Computed values

- CaAgAuSn (F-43m, #216): r2SCAN meta-GGA Bader partial charge averaged over Ca sites 1.38 e, Bader partial charge averaged over Ag sites -0.39 e, Bader partial charge averaged over Au sites -1.02 e, Bader partial charge averaged over Sn sites 0.02 e
- NbCrAl (Amm2, #38): r2SCAN meta-GGA Bader partial charge averaged over Nb sites 0.52 e
- CaZn4Al2 (I4/mmm, #139): r2SCAN meta-GGA Bader partial charge averaged over Ca sites 1.34 e, Bader partial charge averaged over Zn sites -0.58 e, Bader partial charge averaged over Al sites 0.48 e
- C4H7NO6P2S2 (P-1, #2): r²SCAN+rVV10 Bader partial charge averaged over C sites -0.22 e, Bader partial charge averaged over H sites 0.44 e, Bader partial charge averaged over P sites 3.68 e, Bader partial charge averaged over O sites -1.50 e, Bader partial charge averaged over N sites -1.35 e, Bader partial charge averaged over S sites 0.39 e
- La2CuMnO6 (C2/m, #12): r²SCAN+U Bader partial charge averaged over La sites 2.16 e, Bader partial charge averaged over Cu sites 1.26 e, Bader partial charge averaged over Mn sites 1.97 e, Bader partial charge averaged over O sites -1.26 e
- LaZn2Ga2 (I4/mmm): r2SCAN meta-GGA Bader partial charge averaged over La sites 1.46 e, Bader partial charge averaged over Zn sites -0.18 e, Bader partial charge averaged over Ga sites -0.55 e
- CoZn2 (Cmcm): r2SCAN meta-GGA Bader partial charge averaged over Co sites -0.17 e, Bader partial charge averaged over Zn sites 0.08 e
- NpPuO5 (C2/c, #15): r²SCAN+U Bader partial charge averaged over Np sites 2.73 e, Bader partial charge averaged over Pu sites 2.62 e, Bader partial charge averaged over O sites -1.07 e